shandite-type Ni3Sn2S2 (space group R-3m) by DFT (r2SCAN) -> formation energy from the elements -0.40 eV/atom
Hg3SO4 (space group C2, monoclinic) by r²SCAN+rVV10 -> density ρ 8.22 g/cm³, cohesive energy Ec 2.99 eV/atom